Calculated properties

hafnium pentatelluride (HfTe₅) in Cmcm, No. 63 was studied in r²SCAN, where its width of the hyperbolic range of photon energy equals 0.00 eV, its chroma C* equals 8, its lightness L* equals 71, its redness a* equals 1, its yellowness b* equals 7 and its share of sunlight that a flat surface absorbs equals 52 %. U2Mn2C3 in C2/m was studied in r²SCAN, where its width of the hyperbolic range of photon energy equals 0.00 eV, its chroma C* equals 4, its lightness L* equals 79, its redness a* equals 0.00, its yellowness b* equals 4 and its least plasma energy over polarisations equals 0.97 eV. In2 Li1 Ru1 in Fm3̄m, No. 225 was studied in r²SCAN, where its width of the hyperbolic range of photon energy equals 0.00 eV, its chroma C* equals 4, its lightness L* equals 78, its redness a* equals 4, its yellowness b* equals 2 and its least plasma energy over polarisations equals 6.13 eV.